DFT results

Calculations on the Lu/SiGe(110) interface with r2SCAN with HSE06 band edges yield an electron injection barrier of 0.48 eV and a hole injection barrier of 0.56 eV.
With r²SCAN, we obtain for aluminum contact on silicon, Al(001) on Si(001), with interstitial hydrogen at the interface (1.69×10¹⁴ per cm²) (remark: an idealized interface; this method failed its lab check) a Schottky barrier height for electrons of 0.63 eV and a barrier height for hole injection from the contact of 0.15 eV.
With r2SCAN+rVV10 with HSE06 band edges, we obtain for monolayer α-In2Se3 (octahedral In down) on As(0001) (remark: this method failed a lab check: a barrier's change between two contacts, against spectra) an electron injection barrier of -0.235 eV and a hole injection barrier of 1.77 eV.
With r2SCAN with HSE06 band edges, we obtain for the Ta/AlGaSb2(001) interface (remark: this method failed a lab check: a barrier's change between two contacts on one III–V crystal; this method failed a lab check: a barrier's change between two nitrides or other such compounds on Si or Ge) an electron injection barrier of 0.533 eV and a hole injection barrier of 0.315 eV.
Calculations on LaB6(111) (Pm-3m) on YOF(0001) (R-3m) with r2SCAN+rVV10 with HSE06 band edges (remark: this method failed a lab check: a barrier's change between two metals on one substrate) yield an electron injection barrier of 2.31 eV and a hole injection barrier of 4.35 eV.
With r2SCAN+rVV10 with HSE06 band edges, we obtain for HfTe5(010) (Cmcm) on AlF3(0001) (R-3c) (remark: this method failed a lab check: a barrier's change between two metals on one substrate) an electron injection barrier of 1.31 eV and a hole injection barrier of 9.44 eV.
Calculations on amorphous Hf0.5Zr0.5O1.71N0.19 deposited on 4H-SiC with r2SCAN with hybrid band edges (remark: a learned potential made the glass; this method failed a lab check: barrier for electrons) yield an electron barrier from 4H-SiC into Hf0.5Zr0.5O1.71N0.19 of 0.211 eV.
With r2SCAN+rVV10 with HSE06 band edges, we obtain for Cu3Al(001) (Pmmn) on Sr4P2O(110) (I4/mmm) (remark: this method failed a lab check: a barrier's change between two metals on one substrate) an electron injection barrier of 0.79 eV and a hole injection barrier of 1.11 eV.